With HSE12s, we obtain for AuRh7 (space group Fm-3m) a unit-cell volume (32 atoms) of 444.2 Å³.
Calculations on CuIn2NaSe4 (space group Aem2) with vdW-DF-C09 yield a unit-cell volume of 888.3 Å³ and a number of atoms in the cell of 32.
Calculations on Sb8Se3Te (space group P3m1) with r2SCAN yield a unit-cell volume of 357.7 Å³ and a number of atoms in the cell of 12.
Calculations on Bi3LaMo4N12 (space group C2) with vdW-DF3-opt2 yield a unit-cell volume (Z = 2) of 650.8 Å³.
Calculations on AgCaSr (space group C2/m) with PET-OMat-S (machine-learned potential) yield a unit-cell volume (12 atoms) of 426.7 Å³ and a volume per atom of 35.56 Å³.
Calculations on La2O5Ti (space group Cmcm) with HSE06 yield a unit-cell volume (Z = 4) of 505.9 Å³.
Calculations on BiCu4In (space group P-6m2) with r2SCAN yield a unit-cell volume of 99.99 Å³, a number of atoms in the cell of 6 and a volume per atom of 16.67 Å³.
Calculations on Ge2Na2O7Sn2 (space group P321) with r2SCAN yield a unit-cell volume of 197.5 Å³ and a number of formula units Z of 1.
With r2SCAN, we obtain for BaPb2F6 (space group P4mm) a unit-cell volume (Z = 2) of 320.0 Å³ and a volume per atom of 17.78 Å³.
With vdW-DF2, we obtain for O2Sc (space group Fm-3m) a unit-cell volume of 138.2 Å³ and a number of formula units Z of 4.
Calculations on TaPd (space group P4/mmm) with SevenNet-l3i5 (machine-learned potential) yield a unit-cell volume (2 atoms) of 32.96 Å³.
Calculations on SeTi (space group P4/mmm) with LDA yield a unit-cell volume of 31.23 Å³ and a number of formula units Z of 1.